Computed values

r²SCAN gives TaFe4Ir in F-43m, no. 216 a net spin moment of 1.6 μB per atom.